{"compound": "Mn3O2F4", "space_group": "C2", "method": "HSE06 hybrid DFT", "computed E_g (one spin channel) [eV]": 5.97}
{"compound": "rhombohedral Y6PaO12", "space_group": "R-3, rhombohedral", "method": "HSE06 hybrid DFT", "computed E_g (one spin channel) [eV]": 5.46}
{"compound": "Ni3S4", "space_group": "Fd-3m", "method": "HSE06 hybrid DFT", "computed E_g (one spin channel) [eV]": 1.64}
{"compound": "monoclinic In4CrCl7", "space_group": "C2/m, monoclinic", "method": "HSE06 hybrid DFT", "computed E_g (one spin channel) [eV]": 2.00}
{"compound": "Y(CO3)2", "space_group": "I-42d", "method": "HSE06 hybrid DFT", "computed E_g (one spin channel) [eV]": 7.66}
{"compound": "triclinic NiO2F", "space_group": "P-1, triclinic", "method": "HSE06 hybrid DFT", "computed E_g (one spin channel) [eV]": 3.58}
{"compound": "Ag7CrF12", "space_group": "R-3", "method": "HSE06 hybrid DFT", "computed E_g (one spin channel) [eV]": 3.36}
{"compound": "tetragonal Sr4SnRuO8", "space_group": "P4/mmm, tetragonal", "method": "HSE06 hybrid DFT", "computed E_g (one spin channel) [eV]": 1.21}
{"compound": "tetragonal Mn2MoO6", "space_group": "P42/mnm, tetragonal", "method": "HSE06 hybrid DFT", "computed E_g (one spin channel) [eV]": 3.28}